DFT results

Within r2SCAN, CsLi2F3 (Cmcm) is found to have a volume of the unit cell (24 atoms) of 389.3 Å³ and a volume per atom of 16.22 Å³.
Within rVV10, In3GaSe2S2 (Cm) is found to have a cell volume V (16 atoms) of 411.7 Å³.
Within BLYP, spinel trisilicon tetranitride is found to have a unit-cell volume of 482.2 Å³ and a number of formula units Z of 8.
Y2SiTe (No. 141) was studied in r2SCAN, where its unit cell volume (Z = 4) equals 440.5 Å³.
Within HSE06, Ba2CuO2Cl (No. 166) is found to have a unit-cell volume (hexagonal axes) of 451.8 Å³ and a number of formula units Z of 3.
rutile cobaltous fluoride was studied in PBEsol, where its volume of the conventional unit cell (Z = 2) equals 68.21 Å³.
Li2CoO2 (P-3m1) was studied in r2SCAN+U, where its cell volume (5 atoms) equals 42.75 Å³.
Within PET-OMAD-S (machine-learned potential), Ga2Al5As5Sb2 (No. 160) is found to have a volume of the conventional unit cell (hexagonal axes) of 1025 Å³ and a number of atoms in the cell of 42.
Within PBE+U, trirutile Ta2VO6 is found to have a cell volume V of 216.4 Å³ and a number of formula units Z of 2.
Within PBEsol, NdIr2 (Fd-3m) (remark: doubtful) is found to have a cell volume of 427.8 Å³ and a number of atoms in the cell of 24.
Within r2SCAN, TaSi2 (Cmcm) is found to have a volume of the conventional unit cell of 178.9 Å³ and a number of formula units Z of 4.
Within vdW-DF-cx, hcp Ho (P63/mmc) is found to have a volume of the unit cell (2 atoms) of 59.32 Å³ and a volume per atom of 29.66 Å³.
Within HSEsol, Ba24AuIn16P31 (No. 1) is found to have a volume of the unit cell (72 atoms) of 2113 Å³ and a volume per atom of 29.35 Å³.
Within vdW-DF-C09, ZrRhGa (Pnma) is found to have a unit cell volume of 201.3 Å³, a number of atoms in the cell of 12 and a volume per atom of 16.77 Å³.
Within r2SCAN, PdTa2O6 (No. 136) is found to have a cell volume V of 216.0 Å³ and a number of atoms in the cell of 18.
SmIrIn2 (No. 63) was studied in r2SCAN, where its conventional cell volume (Z = 4) equals 357.6 Å³ and its volume per atom equals 22.35 Å³.
Y4SbS3 (No. 139) was studied in optB88-vdW, where its unit cell volume equals 376.5 Å³ and its number of formula units Z equals 2.
LaCd2 (No. 191) was studied in HISS, where its volume of the unit cell equals 82.39 Å³ and its number of atoms in the cell equals 3.
HfZr2N3 (Cmmm) was studied in PET-OMat-S (machine-learned potential), where its conventional cell volume (Z = 4) equals 287.3 Å³.
Ba2YO4 (No. 139) was studied in r2SCAN, where its unit cell volume equals 258.1 Å³ and its number of formula units Z equals 2.
wurtzite mercury(II) selenide was studied in PBE, where its volume of the conventional unit cell equals 123.5 Å³ and its number of atoms in the cell equals 4.
Within r2SCAN, Na8Al6Si6O24S (P23) is found to have a unit-cell volume (45 atoms) of 726.3 Å³.
VGa3 (No. 139) was studied in PBEsol, where its cell volume V equals 113.8 Å³, its number of formula units Z equals 2 and its volume per atom equals 14.22 Å³.
Ho2Ni3Si5 (No. 72) was studied in PBE, where its unit cell volume (Z = 4) equals 597.2 Å³.